Simulation summary

1. Rb2NaCu2F7 (space group I4/mmm): r2SCAN+U per-atom electron population of the occupied Rb(4p) states 6.0, DOS-weighted average of E − E<sub>VBM</sub> over occupied Rb 4p states -9.36 eV, per-atom electron population of the occupied Cu(3d) states 9.1, DOS-weighted average of E − E<sub>VBM</sub> over occupied Cu 3d states -3.66 eV, per-atom electron population of the occupied F(2p) states 5.8, DOS-weighted average of E − E<sub>VBM</sub> over occupied F 2p states -3.46 eV
2. tetragonal La<sub>2</sub>Ag<sub>3</sub>Al<sub>4</sub>Sn (space group P-4m2): r2SCAN ΔH<sub>f</sub> -0.43 eV/atom
3. cubic TaVMoFe (space group F-43m): r2SCAN distance between the nearest tantalum and iron atoms 2.67 Å, distance between the nearest tantalum and molybdenum atoms 2.67 Å, distance between the nearest vanadium and molybdenum atoms 2.67 Å
4. monoclinic MnFeS<sub>3</sub> (space group P2<sub>1</sub>/m): r2SCAN density of electronic states g(E) within roughly 0.2 eV on either side of the Fermi level 0.265 states/eV per atom, spin polarisation near the Fermi level 29.26 %, maximum local spin moment 3.451 Bohr magnetons
5. Th2PON (space group P3m1), at 600 K: r2SCAN median mean free path of heat carriers 38 nm, median v<sub>g</sub> of heat-carrying phonons 2.6 km s⁻¹, median relaxation time τ of the heat carriers 15 ps
6. trigonal Mg<sub>2</sub>Al<sub>2</sub>S<sub>5</sub> (space group P-3m1): HSE06 calculated band gap 2.93 eV
7. cubic YScIrZn (space group F-43m): PBEsol cell volume per atom 18.7 Å³ per atom
8. orthorhombic La<sub>2</sub>TiNbN<sub>5</sub> (space group Cmc2<sub>1</sub>): r2SCAN magnitude of C<sub>Q</sub>(Nb) 63.2 MHz, highest Nb NQR frequency 9.86 MHz
9. orthorhombic ZnInF<sub>3</sub> (space group Cmcm): HSE06 with spin–orbit coupling Seebeck coefficient α at 600 K without doping 9 uV/K, Seebeck coefficient α at 900 K without doping -12 uV/K
10. half-Heusler NbFeSb, hole transport: HSE06 with spin–orbit coupling maximum PF/τ at room temperature 32 ×10¹⁰ W/(m K² s), maximum PF/τ at 600 K 84 ×10¹⁰ W/(m K² s), maximum PF/τ at 900 K 130 ×10¹⁰ W/(m K² s)
11. orthorhombic NpSi (space group Cmcm): r2SCAN stiffness matrix element C<sub>11</sub> 130 GPa, stiffness matrix element C<sub>12</sub> 40.4 GPa, stiffness matrix element C<sub>13</sub> 54.6 GPa, stiffness matrix element C<sub>22</sub> 106 GPa, stiffness matrix element C<sub>23</sub> 46.1 GPa, stiffness matrix element C<sub>33</sub> 148 GPa
12. orthorhombic Cu<sub>2</sub>ZnSiS<sub>4</sub> (space group Pmn2<sub>1</sub>), I<sub>S</sub> defect (site 1 of 3), 12.5% I: r2SCAN+D3(BJ)-ATM total spin moment m<sub>s</sub> of the cell 0.998 Bohr magnetons, maximum local spin moment 0.213 Bohr magnetons
13. MnGa4O8 (space group C2/m): r2SCAN+U total magnetic moment per atom 0.23 μB per atom
14. orthorhombic Ni<sub>4</sub>IrZn<sub>3</sub> (space group Pmma): r2SCAN L* 84, redness (a*) 1, b* (CIELAB color) 5, chroma (C*<sub>ab</sub>) 5
15. tetragonal Mg<sub>2</sub>ZnWN<sub>4</sub> (space group I-42m): r2SCAN hole effective mass m<sub>h</sub>* in the (001) plane 1.2 m₀, m*<sub>h</sub>,∥c 2.4 m₀
16. Ba2HTeF (space group I-4m2): HSE06 calculated minimum direct band gap 2.69 eV, calculated E<sub>g</sub>^SOC 2.42 eV, calculated SOC-corrected minimum direct gap 2.42 eV
17. monoclinic RePdO<sub>4</sub> (space group P2<sub>1</sub>/c): PBEsol+DMFT largest screened d-shell local moment in the paramagnetic phase 0.119 Bohr magnetons, maximum instantaneous local moment of a d shell 0.914 Bohr magnetons, mass enhancement factor 1.086
18. orthorhombic NiGa (space group Cmcm): r2SCAN (remark: without LO-TO splitting) highest optical phonon frequency at Γ 273 1/cm
19. tetragonal K<sub>2</sub>CdSnS<sub>4</sub> (space group I-42m), at 6 GPa: DSH calculated band gap 4.07 eV [experiment: K2CdSnS4 (monoclinic) at ambient pressure: band gap 2.2 eV]
20. trigonal SnPt<sub>4</sub>S<sub>7</sub>Se<sub>3</sub> (space group P3m1): r2SCAN+rVV10 ΔH<sub>f</sub> -0.48 eV/atom
21. HfMo4C5 (space group P63/mmc): r2SCAN total magnetic moment per atom 0.00 μB per atom
22. monoclinic C<sub>12</sub>H<sub>8</sub>Cl<sub>2</sub>N<sub>2</sub> (space group P2<sub>1</sub>/c): r2SCAN+rVV10 shifted to the HSE06 gap refractive index along the b axis at 589 nm 1.64, index of refraction at 589 nm for light polarized 30° from the c-axis 1.92, principal refractive index at 589 nm (14° from a) 2.44
23. (001) monoclinic Bi<sub>2</sub>In<sub>4</sub>S<sub>9</sub> surface (space group P2<sub>1</sub>/m), Bi termination above S (out of InS<sub>2</sub>), S, InS (out of InS<sub>2</sub>) and In: r2SCAN+rVV10 E<sub>CBM</sub> − E<sub>SS</sub> (lowest unoccupied surface state) 1.19 eV, mean tensile surface stress (τ<sub>11</sub> + τ<sub>22</sub>)/2 0.7 N/m
24. (211) tetragonal Ag<sub>2</sub>InGaS<sub>4</sub> surface (space group I-4): r2SCAN+rVV10 specific surface energy 0.69 J/m^2